- Ba1 La5 Te8 in #82, (100)-oriented surface, terminated by half a layer of Te, with La beneath: r2SCAN+rVV10 work function 3.3 eV
- O2 Sb3 Sr6, film with its surfaces parallel to the (101) planes, ca. 15 Å thick, in the ordered crystal's own setting, outermost O sites occupied by N: DFT (PBEsol) work function 3.4 eV
- Sc3SiS2 in Immm, (103) surface: DFT (r2SCAN) work function 3.4 eV
- CaIn2Ir4Sn4, (001) film, about 14 Å thick (on the ordered crystal's own axes), with Si for the outermost Sn: DFT (r2SCAN) work function 4.8 eV
- Mg1 Ni2 Sc3 in #123, (110)-oriented surface, 8.9 Å thick: r2SCAN+rVV10 work function 3.5 eV
- Hf2Pd2InSb in I-42d, (100) surface, ending in half a plane of Pd over Hf2InSb: DFT (r2SCAN) work function 3.8 eV
- Ga1 Sb2 Ti5 in #140, (100)-oriented surface, Ti-terminated, with Sb beneath: DFT (r2SCAN) work function 4.2 eV
- Al8 Cu4 Nd1 in #139, (310)-oriented surface: DFT (r2SCAN) work function 4.2 eV
- Mg1 Te4 Y5 in #87, (001)-oriented surface: r2SCAN+rVV10 work function 3.2 eV
- rutile NbO2, (110)-oriented surface, O-terminated, with Nb2O2 beneath: DFT (r2SCAN) work function 3.9 eV
- TmIr2 in Fd-3m, (111) surface, ending in half a plane of Tm over 3 Ir: DFT (r2SCAN) work function 3.2 eV
- ScIn2 in Cmmm, (110) surface: DFT (r2SCAN) work function 4.3 eV